Q: What does r2SCAN give for orthorhombic CaSn₄ (#63)?
A: The Drude plasma energy ħΩ_p is 5.80 eV, the vF,rms is 8.70 ×10⁵ m/s, the interconnect figure of merit ρλ is 13.6 ×10⁻¹⁶ Ω m², the smallest principal plasma frequency is 5.04 eV, the largest principal value of ωp is 6.51 eV and the resistivity × MFP along the best axis is 11.3 ×10⁻¹⁶ Ω m².

Task: estimate the r2SCAN result for orthorhombic Hf₄ZnGa₃ (#25).
Answer: Drude plasma energy ħΩ_p 4.10 eV, vF,rms 4.80 ×10⁵ m/s, interconnect figure of merit ρλ 14.4 ×10⁻¹⁶ Ω m², smallest principal plasma frequency 2.97 eV, largest principal value of ωp 5.53 eV and resistivity × MFP along the best axis 7.67 ×10⁻¹⁶ Ω m²

Q: What does r2SCAN give for Sr2Pt3InGa4 (P-4m2)?
A: The Drude plasma energy ħΩ_p is 4.82 eV, the vF,rms is 6.19 ×10⁵ m/s, the interconnect figure of merit ρλ is 13.4 ×10⁻¹⁶ Ω m², the smallest principal plasma frequency is 2.90 eV, the largest principal value of ωp is 5.54 eV and the resistivity × MFP along the best axis is 10.1 ×10⁻¹⁶ Ω m².

Q: What does r2SCAN give for YZr2B6 (P6/mmm)?
A: The Drude plasma energy ħΩ_p is 5.09 eV, the vF,rms is 8.10 ×10⁵ m/s, the interconnect figure of merit ρλ is 15.5 ×10⁻¹⁶ Ω m², the smallest principal plasma frequency is 4.77 eV, the largest principal value of ωp is 5.24 eV and the resistivity × MFP along the best axis is 14.5 ×10⁻¹⁶ Ω m².

Task: estimate the r2SCAN result for Ta4ZnGa (P4/mcc).
Answer: Drude plasma energy ħΩ_p 3.70 eV, vF,rms 3.86 ×10⁵ m/s, interconnect figure of merit ρλ 14.7 ×10⁻¹⁶ Ω m², smallest principal plasma frequency 3.06 eV, largest principal value of ωp 4.73 eV and resistivity × MFP along the best axis 8.87 ×10⁻¹⁶ Ω m²

Q: What does r2SCAN+rVV10 give for orthorhombic Ba₂BiSe₄ (#55)?
A: The Drude plasma energy ħΩ_p is 1.83 eV, the vF,rms is 2.51 ×10⁵ m/s, the interconnect figure of merit ρλ is 44.2 ×10⁻¹⁶ Ω m², the smallest principal plasma frequency is 1.31 eV, the largest principal value of ωp is 2.35 eV and the resistivity × MFP along the best axis is 29.5 ×10⁻¹⁶ Ω m².